Simulation summary

SrCa2Mg [P4/mmm] by r²SCAN => Re εr at 633 nm wavelength -9.7, imaginary part of the relative permittivity at 633 nm 5.5
YScRuPd [F-43m] by r²SCAN => Re εr at 633 nm wavelength -6.4, imaginary part of the relative permittivity at 633 nm 12
Nb8Pd [I4/mmm] by r²SCAN (remark: without LO-TO splitting) => maximum zone-center phonon frequency (no LO-TO splitting) 229 cm-1
Ag2SnSiS4 [Pmn21] by r²SCAN => number of 4d electrons per silver atom in filled states 9.9, band center ε_4d − E_VBM of occupied Ag states -3.07 eV, number of 5s electrons per tin atom in filled states 1.8, band center ε_5s − E_VBM of occupied Sn states -5.44 eV, number of 5p electrons per tin atom in filled states 1.7, number of 3p electrons per silicon atom in filled states 2.2
AgAl [P-6m2] by r²SCAN => resistivity × MFP, worst axis 13.8 ×10⁻¹⁶ Ω m²
Mg3Pt4Si2 [C2/m] by r²SCAN => elastic constant C46 -5.7 GPa
TiIr6Al5 [Immm] by r²SCAN => optical absorption per unit volume of a small spherical particle in water between 400 and 700 nm 11 μm²/μm³, optical absorption per unit volume of a small spherical particle in water between 700 and 1350 nm 4.9 μm²/μm³
CuTaGe [I4/mmm] by TM (remark: doubtful: the cell isn't fully relaxed) => average DOS within approximately ±0.2 eV of the Fermi level 0.259 states/eV per atom
CdGa2SiAs4 [I-42m] by MACE-MPA-0 (machine-learned potential) => lowest optical phonon frequency at Γ (imaginary shown as negative) 54.75 cm-1
sabinaite (Na4Zr2TiO4(CO3)4) by r²SCAN => Ti quadrupolar coupling magnitude 52.3 MHz, highest nuclear quadrupole resonance frequency of titanium 11.0 MHz
RhZn7 [Fm-3m], Ir substituting for Rh, 1 in 4 by OFR2 => average DOS within approximately ±0.4 eV of the Fermi level 0.345 states/eV per atom
Na2Ti9N12 [C2/m] by GGA-PBEsol => net magnetization 0.0 μB/atom
BaIr3Ga2 [P6/mmm], (20-21) surface by r²SCAN => work function φ 3.6 eV
SrZn5 [Pnma] by r²SCAN => density 6.13 g/cm³, formation energy with respect to competing phases -26 meV atom⁻¹, cohesion energy 1.79 eV atom⁻¹, DOS at the Fermi level 0.39 per eV per atom
NaCu2VSe4 [P-42m] by BLYP => volume per atom 31 A^3/atom
MoFe2Ni [P4/mmm] by r²SCAN with spin–orbit coupling => orbital magnetic moment of iron with spins along the a axis 0.037 μB, orbital magnetic moment of nickel with spins along the a axis 0.032 μB
4H-SiC [P63mc], P on C's site next to a vacancy of Si by HSE06 (remark: P_C–v_Si(-1) can rearrange into a lower defect; P_C–v_Si can rearrange into a lower defect) => total magnetization for charge state q = -1 0 μB
RhO2F6 [P-1] by MACE-MPA-0+D3(BJ) (machine-learned potential) => lowest optical phonon frequency at Γ (imaginary shown as negative) 45.49 cm-1
Y2Pd3AuAl4 [P-4m2] by r²SCAN => resistivity × MFP, worst axis 16.0 ×10⁻¹⁶ Ω m²
Na3Y3NpS8 [R-3m] by r²SCAN => number of 4d electrons per yttrium atom in filled states 1.7, number of 6d electrons per neptunium atom in filled states 2.3, number of 5f electrons per neptunium atom in filled states 3.9, band center ε_5f − E_VBM of occupied Np states -0.48 eV, number of 3p electrons per sulfur atom in filled states 4.8, band center ε_3p − E_VBM of occupied S states -1.93 eV
Ba7Ga(BO3)6 [R-3] by r²SCAN => principal EFG component Vzz at the Ga site 0.53 ×10²¹ V/m², EFG asymmetry (Ga) 0.00, Ga quadrupolar coupling magnitude 2.21 MHz, highest nuclear quadrupole resonance frequency of gallium 1.10 MHz, principal EFG component Vzz at the B site 2.59 ×10²¹ V/m², EFG asymmetry (B) 0.18
NaCaTaO4 [Cmcm] by r²SCAN => volume per atom 15 A^3/atom
zinc-blende BP [F-43m] by r²SCAN => highest linear electro-optical (Pockels) coefficient 0.43 pm/V, largest EO figure of merit n³r 11.1 pm/V, largest n³r divided by the dielectric constant along the field 1.25 pm/V, optical index n 2.957; vs measured: refractive index 3.34 (at 458 nm, 298 K, Brewster angle)
Mg6CdBi [P-6m2] by GGA-PBEsol => density 4.12 g/cm³, DOS at the Fermi level 0.43 per eV per atom
Al2Te5 [Cmc21] by r²SCAN+rVV10 shifted to the HSE06 gap => RI (long-wavelength limit) 3.39, high-frequency dielectric constant 11.5, n(589 nm) 3.96, static electronic birefringence 0.945, birefringence (λ = 589 nm) 1.842, direct absorption edge (α = 1 μm⁻¹) 1.77 eV
CaRuB [P-6m2], 99Ru Mössbauer spectrum by r²SCAN => δ(Ru) relative to metallic Ru 0.10 mm/s, nuclear quadrupole coupling constant of ruthenium 0.48 mm/s, principal EFG component Vzz at the Ru site 6.22 ×10²¹ V/m², EFG asymmetry (Ru) 0.00
Mg3NiRh2 [Cmmm] by r²SCAN => elastic constant C11 208 GPa, elastic constant C12 54.6 GPa, elastic constant C13 89.6 GPa, elastic constant C22 205 GPa, elastic constant C23 84.5 GPa, elastic constant C33 168 GPa
RbFeSiO4 [I-4] by r²SCAN+U => density 3.24 g/cm³, formation energy with respect to competing phases 34 meV atom⁻¹
uranyl(VI) iodate [P21/c] by r²SCAN => static dielectric constant 14
TlYS2 [R-3m], carriers: holes by PBEsol, with HSE06's band energies => hole mobility along the highest-mobility axis (full matrix elements) 110 cm2/V·s, basal-plane hole mobility (tetragonal, trigonal or hexagonal crystal) 62 cm2/V·s, hole mobility parallel to the c axis of a uniaxial crystal 110 cm2/V·s, product of the hole mobility and the 3/2 power of the relative DOS effective mass 19 cm2/V·s, τm (holes) 16 fs, magnitude of the Seebeck coefficient at a hole concentration of 10¹⁸ cm⁻³ in that model 340 μV K⁻¹
tetragonal pentatungsten trisilicide (101) deposited on monoclinic ditellurium pentoxide (001) by r²SCAN+rVV10 => shortest distance across the interface 1.84 Å, interface dipole (ID) -1.37 eV
FeTe3O7Cl [P21/c] by HSE06 => theoretical Eg^dir 3.36 eV, theoretical band-gap energy (incl. SOC) 3.34 eV